With DFT-r2SCAN, we obtain for orthorhombic SmCoGa₂ intermetallic (Cmmm, #65) a maximum sphere-projected spin moment ms without 4f moments of 1.29 μB.